S2Sb (P21) was studied in r2SCAN+D3(BJ), where its mean distance from the Sb site to its 3 nearest neighbours equals 2.535 Å.